Compound, Symmetry, Case, Method, Remark, Result
LaPd8In2, P-1, "(010) surface, 6.2 Å film", r²SCAN+SOC, doubtful, density of states within about 0.2 eV of the Fermi level 0.341 states/eV per atom
Li3BO3, P21/c, Be on B's site, r²SCAN with HSE06 band edges, further charges may be stable, zero phonon line (electron capture at charge 0) 4.80 eV; relaxation energy (electron capture at charge 0) 1.55 eV; mean phonon energy (electron capture at charge 0) 82 meV; lower bound on the Huang Rhys factor (electron capture at charge 0) 18.9; classical barrier to nonradiative capture (electron capture at charge 0) 1.71 eV; emission peak if radiative (electron capture at charge 0) 3.26 eV